DFT results

TaNb3Se2 in C2/m by r²SCAN+rVV10 => unit cell volume 444.2 Å³, number of formula units Z 4